F₆RuV (space group R-3, No. 148) | GGA-PBEsol | total spin moment 1.00 μB per formula unit
CuMnSe₂ (space group R-3m, No. 166) | GGA-PBE (remark: another spin order may be lower) | total spin moment 4.01 μB per formula unit
MnO₄Pb₂ (space group P-42₁c, No. 114) | vdW-DF2 (remark: in its own antiferromagnetic order) | total spin moment 0.00 μB per formula unit
S₄VW (space group Amm2, No. 38) | r²SCAN+rVV10 (remark: another spin order may be lower) | total spin moment 0.94 μB per formula unit
Mg20SiAs12 (space group Im-3) | HSE | total spin moment 0.00 μB per formula unit
wolframite-type O₄ScTa | HSE | total spin moment 0.00 μB per formula unit
MgFe7Sc15InS32 (space group R3m) | r²SCAN | total spin moment 4.00 μB per formula unit
Mn3GeO4 (space group Cm) | rev-vdW-DF2 (remark: another spin order may be lower) | total spin moment 13.28 μB per formula unit
HfMn₂MoO₈ (space group Cmmm, No. 65) | GGA-PBEsol (remark: another spin order may be lower) | total spin moment 5.24 μB per formula unit
Co₆IrTa (space group P4/mmm, No. 123) | GGA-PBEsol (remark: another spin order may be lower) | total spin moment 4.35 μB per formula unit
LiNa₂O₄V (space group I-4, No. 82) | r²SCAN | total spin moment 0.00 μB per formula unit
O₈Ta₃V (space group I-42m, No. 121) | r²SCAN (remark: another spin order may be lower) | total spin moment 4.00 μB per formula unit
beta1-NiZn (space group P4/mmm, No. 123) | r²SCAN | total spin moment 0.00 μB per formula unit
double perovskite Ca₂GaNbO₆ | r²SCAN | total spin moment 0.00 μB per formula unit
RbAuBr3Cl (space group P21) | r²SCAN+rVV10 | total spin moment 0.00 μB per formula unit
ZrV2S2Se4 (space group C2) | r²SCAN+rVV10 (remark: another spin order may be lower) | total spin moment 2.16 μB per formula unit
NpP (space group P6₃/mmc, No. 194) | LDA+U (remark: another spin order may be lower) | total spin moment 3.56 μB per formula unit
O₆Pb₂RuSr (space group R-3, No. 148) | revTPSS (remark: another spin order may be lower) | total spin moment 1.91 μB per formula unit
Cr₂F₁₂Mg (space group P-1, No. 2) | r²SCAN+U+rVV10 (remark: the magnetic order is undecided) | total spin moment 2.00 μB per formula unit
Mo₄Nb₂W₃ (space group P-3m1, No. 164) | r²SCAN | total spin moment 0.00 μB per formula unit
tetragonal CoO₆Sr₂W | HISS (remark: not the ground state) | total spin moment 3.0 μB per formula unit
Hg₄NiPd₃ (space group P4/mmm, No. 123) | r²SCAN | total spin moment 0.00 μB per formula unit
Co₇Ge₂Si₂ (space group P3m1, No. 156) | vdW-DF2 (remark: another spin order may be lower) | total spin moment 2.49 μB per formula unit
CrNbO₆V (space group Pc, No. 7) | HSE | total spin moment 4.00 μB per formula unit